{"formula": "SnSrHf₂O₆", "sg": "Amm2", "xc": "LDA", "cell volume (20 atoms) [Å³]": 271.6}
{"formula": "greenockite (CdS)", "xc": "r2SCAN+D3(BJ)", "cell volume [Å³]": 99.76, "number of atoms in the cell": 4, "volume per atom [Å³]": 24.94}
{"formula": "C₂H₁₀N₂O₈P₂Zn₂", "sg": "C2/c", "xc": "r2SCAN+rVV10", "cell volume [Å³]": 939.1, "number of formula units Z": 4}
{"formula": "Be₂MgCdSe₄", "sg": "I-4", "xc": "r2SCAN", "cell volume [Å³]": 347.9, "number of formula units Z": 2}
{"formula": "Ga₁₂Sn₃Sb₆Te₂S", "sg": "Fmm2", "xc": "PBE0", "cell volume (96 atoms) [Å³]": 2744}
{"formula": "Gd₂O₂Te", "sg": "I4/mmm", "xc": "r2SCAN", "cell volume [Å³]": 198.2, "number of atoms in the cell": 10}
{"formula": "La₅Te₇", "sg": "C2/m", "xc": "r2SCAN+rVV10", "cell volume [Å³]": 876.5, "number of formula units Z": 2}
{"formula": "ScSiTe3", "sg": "P-31m", "xc": "LDA", "cell volume [Å³]": 284.9, "number of formula units Z": 2}
{"formula": "Al₂SnO₅", "sg": "Pbam", "xc": "r2SCAN", "cell volume (16 atoms) [Å³]": 196.6}
{"formula": "VTa₂TiN₄", "sg": "P3m1", "xc": "r2SCAN", "cell volume (Z = 1) [Å³]": 80.30, "volume per atom [Å³]": 10.04}
{"formula": "Sb₂CoFeO₆", "sg": "R3", "xc": "PET-OMat-S (machine-learned potential)", "cell volume (hexagonal axes, Z = 3) [Å³]": 368.2}
{"formula": "TaMoCo6", "sg": "P-6m2", "xc": "SevenNet-0 (machine-learned potential)", "cell volume [Å³]": 94.25, "number of atoms in the cell": 8}
{"formula": "ScInSb₂Se₆", "sg": "Pm", "xc": "PET-OMat-S+D3(BJ) (machine-learned potential)", "cell volume [Å³]": 257.8, "number of atoms in the cell": 10}
{"formula": "Bi₃CuO₆", "sg": "P2/m", "xc": "r2SCAN+U+rVV10", "cell volume (10 atoms) [Å³]": 143.5}
{"formula": "Ho₃TaO₇", "sg": "C222₁", "xc": "r2SCAN", "cell volume [Å³]": 575.5, "number of formula units Z": 4}
{"formula": "In₃PSbAs", "sg": "Pmm2", "xc": "SevenNet-l3i5 (machine-learned potential)", "cell volume [Å³]": 367.9, "number of formula units Z": 2}
{"formula": "Be6CdH12", "sg": "R-3", "xc": "r2SCAN+rVV10", "cell volume (hexagonal axes, 57 atoms) [Å³]": 554.6}
{"formula": "KRbTl₂O₂", "sg": "Cm", "xc": "HSE06", "cell volume [Å³]": 302.3, "number of formula units Z": 2}
{"formula": "BaSrTe₂", "sg": "R-3m", "xc": "r2SCAN+rVV10", "cell volume (hexagonal axes) [Å³]": 480.2, "number of formula units Z": 3}
{"formula": "TiRh₄Zn₂Al", "sg": "P4/mmm", "xc": "r2SCAN", "cell volume (8 atoms) [Å³]": 108.0, "volume per atom [Å³]": 13.50}
{"formula": "LiGaW₂O₈", "sg": "P2/c", "xc": "r2SCAN", "cell volume [Å³]": 257.3, "number of atoms in the cell": 24}
{"formula": "B1 MgSe", "xc": "SevenNet-0+D3(BJ) (machine-learned potential)", "cell volume (8 atoms) [Å³]": 160.6, "volume per atom [Å³]": 20.08}
{"formula": "HgZnSeTe", "sg": "P3m1", "xc": "RPBE", "cell volume [Å³]": 125.1, "number of formula units Z": 1}
{"formula": "La₃B₂N₃", "sg": "P2/m", "xc": "HSE06", "cell volume [Å³]": 124.1, "number of formula units Z": 1, "volume per atom [Å³]": 15.51}
{"formula": "InGa₄P₃Sb₂", "sg": "Cm", "xc": "PBEsol", "cell volume [Å³]": 484.3, "number of formula units Z": 2, "volume per atom [Å³]": 24.21}
{"formula": "AsOF", "sg": "Pna2₁", "xc": "HSE06+D3(BJ)", "cell volume [Å³]": 205.3, "number of formula units Z": 4}
{"formula": "In₂SiSe₅", "sg": "P2₁/c", "xc": "r2SCAN+rVV10", "cell volume (Z = 4) [Å³]": 895.0, "volume per atom [Å³]": 27.97}
{"formula": "PbHfS3", "sg": "Pnma", "xc": "SevenNet-0 (machine-learned potential)", "cell volume [Å³]": 499.8, "number of atoms in the cell": 20, "volume per atom [Å³]": 24.99}
{"formula": "SnPb₂TeO₄Br₂", "sg": "Amm2", "xc": "r2SCAN+SOC", "cell volume (20 atoms) [Å³]": 407.1}
{"formula": "Zr2GeAs3", "sg": "P-4m2", "xc": "PBEsol", "cell volume (Z = 1) [Å³]": 110.9}
{"formula": "GaNbO₄", "sg": "P2/c", "xc": "HSE06", "cell volume [Å³]": 126.6, "number of formula units Z": 2}
{"formula": "MnO", "sg": "Amm2", "xc": "r2SCAN+U", "cell volume (28 atoms) [Å³]": 363.7}